First-principles data

At the GGA-PBEsol level, Al$_{8}$CdMgSr$_{2}$ (space group Immm) shows a density of states within about 0.4 eV of the Fermi level of 0.475 states/eV per atom, a highest zone-centre vibration of the computed cell of 313.2 cm⁻¹ and an energy of mixing from SrMgAl4 and SrCdAl4 in the P6/mmm structure of 0.288 meV/atom.
At the HSE12s level, Se substituting for Te (4-fold site) in Hf3PTe3 (space group P21/m) (1 in 12) shows a density of states within about 0.4 eV of the Fermi level of 0.293 states/eV per atom.
According to r²SCAN, a P-on-Te substitution (P$_{\mathrm{Te}}$) (site 2 of 3) in Pd$_{3}$PtTe$_{8}$ (space group C2/m) (1 out of 24) has a density of states within about 0.4 eV of the Fermi level of 0.417 states/eV per atom.
According to vdW-DF-C09, Al$_{2}$NiSc (space group P4/mmm) has a density of states within about 0.4 eV of the Fermi level of 0.677 states/eV per atom.